DFT results

formula	space group	method	result
Cd$_{3}$Hg$_{3}$Se$_{2}$Te$_{2}$S$_{2}$	Cm, no. 8	Stillinger-Weber (force field)	unit-cell volume (Z = 2) 687.6 Å³
Pd5CuHg3	I4mm	r2SCAN	unit-cell volume (Z = 2) 293.8 Å³
CdGd$_{3}$O	R-3m, no. 166	HSE06	unit-cell volume (hexagonal axes, 15 atoms) 343.4 Å³
ScPt2Cu	I4/mmm	r2SCAN	unit-cell volume 121.9 Å³; number of atoms in the cell 8; volume per atom 15.24 Å³
PtSc$_{6}$Cl$_{10}$	P-1, no. 2	r²SCAN+rVV10	unit-cell volume (Z = 1) 397.5 Å³; volume per atom 23.38 Å³
Nb2CoRhB2	Pmc21	r2SCAN	unit-cell volume 139.6 Å³; number of atoms in the cell 12; volume per atom 11.63 Å³
BaMn$_{2}$V$_{2}$O$_{8}$	R-3, no. 148	r²SCAN+U	unit-cell volume (hexagonal axes, 39 atoms) 519.5 Å³; volume per atom 13.32 Å³
TaNbAsN	Pmm2, no. 25	vdW-DF3-opt1	unit-cell volume (Z = 2) 112.5 Å³; volume per atom 14.06 Å³
V$_{5}$W$_{3}$O$_{20}$	P1, no. 1	r²SCAN+U	unit-cell volume (28 atoms) 355.0 Å³
hexagonal Fe$_{3}$Sn	-	r2SCAN	unit-cell volume 113.4 Å³; number of atoms in the cell 8; volume per atom 14.18 Å³
NaCl-type scandium monosulfide	-	PBEsol	unit-cell volume (Z = 4) 136.8 Å³; volume per atom 17.09 Å³
cadmium thiogallate (CdGa$_{2}$S$_{4}$)	-	HSEsol	unit-cell volume 310.4 Å³; number of atoms in the cell 14; volume per atom 22.17 Å³
TiNi$_{2}$Si$_{3}$	R3m, no. 160	r2SCAN	unit-cell volume (hexagonal axes) 245.3 Å³; number of formula units Z 3
Sc$_{3}$Ti$_{2}$N$_{3}$O$_{4}$	I-4m2, no. 119	SevenNet-l3i5 (machine-learned potential)	unit-cell volume (Z = 2) 274.3 Å³
Li3PS4	P-43m	BLYP	unit-cell volume (8 atoms) 168.3 Å³; volume per atom 21.04 Å³
CaSiN2	Pbca	HSEsol	unit-cell volume (Z = 16) 757.1 Å³
MnP-type iridium monosilicide	Pnma, no. 62	PBEsol	unit-cell volume 112.3 Å³; number of atoms in the cell 8
pyrochlore lutetium titanate	-	HSEsol	unit-cell volume 975.9 Å³; number of atoms in the cell 88
K$_{2}$CaMgAs$_{2}$	P-4m2, no. 115	vdW-DF-cx	unit-cell volume 178.0 Å³; number of formula units Z 1
LaBiFe2O6	P4/mmm	PBEsol	unit-cell volume 110.3 Å³; number of formula units Z 1; volume per atom 11.03 Å³
Cu2AlBSe4	I-4	r²SCAN+SOC	unit-cell volume (16 atoms) 307.3 Å³
Tl$_{2}$MgNiCl$_{6}$	P4/mmm, no. 123	r²SCAN+rVV10	unit-cell volume (20 atoms) 460.0 Å³
zinc-blende lithium iodide	-	PBEsol+SOC	unit-cell volume (8 atoms) 254.7 Å³
Sc$_{2}$Co$_{3}$Si$_{5}$	Ibam, no. 72	r2SCAN	unit-cell volume 542.8 Å³; number of formula units Z 4; volume per atom 13.57 Å³
Na2Mg6O7	R-3m	r2SCAN	unit-cell volume (hexagonal axes) 504.9 Å³; number of formula units Z 3; volume per atom 11.22 Å³
ScGe$_{2}$SbTe$_{5}$	P3m1, no. 156	rev-vdW-DF2	unit-cell volume (9 atoms) 262.5 Å³
Co2Al2Sn	P-3m1	PBEsol	unit-cell volume 73.09 Å³; number of atoms in the cell 5
C$_{26}$H$_{32}$N$_{8}$O$_{6}$S$_{2}$	P-1, no. 2	r²SCAN+rVV10	unit-cell volume (Z = 1) 733.3 Å³
Ti$_{63}$Ga	Fmm2, no. 42	r2SCAN	unit-cell volume 4416 Å³; number of formula units Z 4
In2NpBr4Cl2	C2/m	r²SCAN+U	unit-cell volume (18 atoms) 633.8 Å³
rhombohedral Ca3SiO5	R3m	r2SCAN	unit-cell volume (hexagonal axes, Z = 9) 1103 Å³
Bi$_{2}$CuF$_{12}$	P-1, no. 2	r²SCAN+rVV10	unit-cell volume (15 atoms) 198.6 Å³